Crystal  Space group  Method  Unit cell volume [Å³]  Number of formula units Z
MoCo3Si5  P3m1  r²SCAN  117.6  1